DFT results

Cu5Sn4 with Ag on 7 of 15 Cu sites and Sb on 4 of 12 Sn sites | r2SCAN (remark: it fails the test of stability) | volume change on forming from the elements: -3.45 % | heat of formation: 0.0390 eV/atom | energy above competing phases: 0.069 eV/atom
FePPd [#129], (100) surface, t_film = 9.0 Å | PBEsol+DMFT | electronic heat capacity coefficient γ: 28.683 mJ/(mol K²)
Cd15O16Zn [#229], element: Zn | r2SCAN, harmonic | ratio of the lowest phonon gap's upper edge to its lower (1 if there is no gap) by r2SCAN: 1 | zero-point energy by r2SCAN: 42.5 meV per atom | vibrational entropy at 298 K by r2SCAN: 896 J/(mol K) | mean frequency of Zn's vibrations by r2SCAN: 132 cm⁻¹ | mean force constant of Zn by r2SCAN: 78 N/m | root-mean-square displacement of Zn along one axis at 0 K by r2SCAN: 0.0467 Å
Ca2HfO4 [#55] | r2SCAN | isochoric heat capacity (50 K): 16.8 J/(mol K) | isochoric heat capacity (100 K): 53.9 J/(mol K) | isochoric heat capacity (200 K): 112.0 J/(mol K) | isochoric heat capacity (298 K): 139.3 J/(mol K) | isochoric heat capacity (600 K): 164.5 J/(mol K) | isochoric heat capacity (1000 K): 170.8 J/(mol K)